Crystal & Symmetry & Functional & Result \\
\hline
TiIrRuSn & I-4m2, No. 119 & AM05 & unit-cell volume 122.3 Å³; number of atoms in the cell 8 \\
LaYSiI & P3m1, No. 156 & r²SCAN & unit-cell volume (4 atoms) 125.7 Å³; volume per atom 31.43 Å³ \\
MgCd6Te7 & R3m, No. 160 & GGA-PBEsol & unit-cell volume (hexagonal axes) 1433 Å³; number of atoms in the cell 42 \\
Zr2Nb5Zn & P4mm & r²SCAN & unit-cell volume 149.8 Å³; number of atoms in the cell 8 \\
LiAlSiO4 & I2_12_12_1, No. 24 & r²SCAN & unit-cell volume (28 atoms) 283.6 Å³ \\
InNbO3 & Fd-3m, No. 227 & r²SCAN & unit-cell volume (Z = 16) 1183 Å³ \\
KNa2NbO4 & I-42m & r²SCAN & unit-cell volume 256.0 Å³; number of atoms in the cell 16; volume per atom 16.00 Å³ \\
Ta2Fe3Ni4 & C2/m, No. 12 & SevenNet-l3i5 (machine-learned potential) & unit-cell volume 224.1 Å³; number of atoms in the cell 18; volume per atom 12.45 Å³ \\
ScCuBe4 & Cmmm, No. 65 & GGA-PBEsol & unit-cell volume (Z = 2) 129.2 Å³ \\
Au2Zr5N4 & P6_3/mmc, No. 194 & r²SCAN & unit-cell volume 313.3 Å³; number of atoms in the cell 22 \\
C16H11BrO & P2_1/c, No. 14 & rVV10 & unit-cell volume 1190 Å³; number of formula units Z 4 \\
Er2Fe3CoSi4 & P-4m2, No. 115 & GGA-PBE & unit-cell volume 146.3 Å³; number of atoms in the cell 10 \\